| crystal | symmetry | case | functional | work function [eV] |
|---|---|---|---|---|
| (10$\bar{1}$1) hexagonal Ga$_2$Nd surface | #191 | Ga-terminated, with Nd beneath | r2SCAN | 3.88 |
| (110) tetragonal Au$_2$IrMg$_3$ surface | #123 | 8.8 Å thick | HSE03 | 4.21 |
| (01$\bar{1}$1) trigonal Al$_4$HfC$_4$ surface | #164 | C-terminated, with Al beneath | r2SCAN | 4.77 |
| (100) B11 AuTi surface | #129 | 8.3 Å thick | MS-B86bl | 3.58 |
| (11$\bar{2}$) monoclinic Ti$_2$La$_5$O$_{12}$ surface | #12 | O-terminated, with TiO$_4$, O and 5 La beneath | r2SCAN | 5.63 |
| (001) orthorhombic SnPtSe$_3$ surface | #62 | - | r²SCAN+rVV10 | 4.52 |
| (210) cubic Laves phase Co$_2$Hf surface | - | - | r2SCAN | 4.00 |
| (101) tetragonal Co$_5$Mn surface | #123 | 4.7 Å thick | LDA | 4.70 |